C12H17AlK4O18 [P-1, no. 2] by r2SCAN+rVV10 → aluminum electric field gradient (Vzz) -3.03 ×10²¹ V/m², quadrupole asymmetry parameter for aluminum 0.37, unsigned quadrupole coupling constant (QCC) of Al 10.7 MHz, highest nuclear quadrupole resonance frequency of aluminum 3.14 MHz
Mg3Pd2Au3 [Pmmm] by r²SCAN → average Bader charge of Mg 1.60 e, average Bader charge of Pd -0.89 e, average Bader charge of Au -1.01 e
K3Ag3Bi2 [R-3m] by r2SCAN+rVV10 shifted to the HSE06 gap → computed absorption onset energy minus bandgap 0.03 eV, photon energy hν at the 10 per micron onset of direct absorption 2.01 eV, direct absorption coefficient at 589 nm 18 per μm, ideal solar cell efficiency for a 0.5 μm thick absorber with direct absorption only 31.0 %
LaZrO2N [Pnma] by r2SCAN shifted to the HSE06 gap → refractive index along the a axis at 589 nm 2.40, nb(589 nm) 2.64, refractive index n in the crystallographic c direction at λ = 589 nm 2.47
EuCoOS [P63mc, no. 186] by r²SCAN → cobalt electric field gradient (Vzz) 1.59 ×10²¹ V/m², quadrupole asymmetry parameter for cobalt 0.00, unsigned quadrupole coupling constant (QCC) of Co 16.2 MHz, highest nuclear quadrupole resonance frequency of cobalt 3.47 MHz, oxygen electric field gradient (Vzz) 3.30 ×10²¹ V/m², quadrupole asymmetry parameter for oxygen 0.00
ruthenium tetroxide [C2/c, no. 15] by r2SCAN+D3(BJ) → volume per atom 14.5 Å3/atom
olivine-type lithium zinc iodide by r2SCAN + SOC → valence-band spin splitting 0.00 meV, valence-band spin-splitting coefficient α 0.00 eV Å, energy separation of the spin-split conduction bands 0.00 meV, spin-splitting parameter α of the conduction band 0.00 eV Å
scheelite-type erbium orthovanadate, calculated at 300 K by r²SCAN → frequency at which the normalised accumulated lattice thermal conductivity reaches 50% 63 cm⁻¹, frequency at which the normalised accumulated lattice thermal conductivity reaches 90% 243 cm⁻¹
Hf4W2Al3C3 [C2/c, no. 15] by r²SCAN → plasma frequency 2.67 eV, root mean square (RMS) electron velocity on the Fermi surface 3.79 ×10⁵ m/s, product of resistivity and mean free path 28.4 ×10⁻¹⁶ Ω m², ωp,min 1.89 eV, ωp,max 3.24 eV, ρ0λ along the best axis 20.1 ×10⁻¹⁶ Ω m²
Y2RhPt3Al4 [P-4m2, no. 115] by r²SCAN (remark: metallic, and in good metals electrons carry most of the heat) → bulk/shear modulus ratio 4.57, P-wave velocity VP 4.49 km s⁻¹, transverse speed of sound 1.85 km s⁻¹, average sound velocity 2.09 km s⁻¹, Debye characteristic temperature 237 K, κ_min 0.66 W/m·K
HgZn3S4 [Pmn21, no. 31], calculated at 300 K by r²SCAN → lattice heat conductivity 4.2 W/m·K, monoisotopic lattice thermal conductivity 4.3 W/m·K, κ_lat (grain size 100 nm) 2.1 W/m·K, thermal diffusivity due to phonons 2.3 mm²/s, CV 1.80 MJ/(m³ K), heat-capacity-weighted mean anharmonic linewidth relative to frequency (%) 1.7
Bi2Ge3Se6 [R3m, no. 160] by HSE06 + SOC → intrinsic carrier concentration at 300 K 2.5e+20 per cm³, intrinsic carrier concentration at 600 K 3.1e+20 per cm³, intrinsic carrier concentration at 900 K 3.8e+20 per cm³
Al2BiSbO8 [Cmmm] by MN12-SX → computed Eg 2.77 eV
Ta6Nb, (100) film, about 10 Å thick ({210} on the underlying cubic axes), with Hf for the outermost Ta by GGA-PBEsol → nearest-neighbor distance averaged over all atoms 2.783 Å, separation of the outermost nuclei along the surface normal 9.293 Å, nearest-neighbour separation between a substitutional atom and the host film 2.766 Å
aluminum nitride (10-10)/Li2PdO2(001) heterojunction, fit 2 by r2SCAN+rVV10 with HSE06 band edges → barrier height for holes going from AlN to Li2PdO2 0.705 eV, barrier height for electrons going from Li2PdO2 to AlN 3.10 eV
C7H12INO [P-1, no. 2] by r2SCAN+rVV10 → ΔHf -0.22 eV per atom